| Formula | Space group | System | Functional | Result |
|---|---|---|---|---|
| V₃Os₅CuGe | R3m, no. 160 | element: Ge | r2SCAN, harmonic | ratio of the lowest phonon gap's upper edge to its lower (1 if there is no gap) by r2SCAN 1; zero-point energy by r2SCAN 33.7 meV per atom; vibrational entropy at 298 K by r2SCAN 312 J/(mol K); mean frequency of Ge's vibrations by r2SCAN 206 cm⁻¹; mean force constant of Ge by r2SCAN 195 N/m; root-mean-square displacement of Ge along one axis at 0 K by r2SCAN 0.0355 Å |
| Ti2VPtN | P4/mmm | -1% biaxial strain in the (110) plane | PBEsol+DMFT | electronic heat capacity coefficient γ 10.745 mJ/(mol K²) |